DFT results

r²SCAN-L run on B2 NiMn (space group Pm-3m, cubic) finished: unit cell volume = 24.83 Å³, number of formula units Z = 1
PET-MAD-S 1.6 (machine-learned potential) run on L12 YPt3 finished: volume of the conventional unit cell (Z = 1) = 69.26 Å³
r2SCAN run on monoclinic BePN2 (space group C2/m, monoclinic) finished: conventional cell volume = 151.4 Å³, number of formula units Z = 4, volume per atom = 9.460 Å³
EAM (force field) run on monoclinic Ti8Co6PdPt (space group P2/m, monoclinic) finished: cell volume V = 237.5 Å³, number of atoms in the cell = 16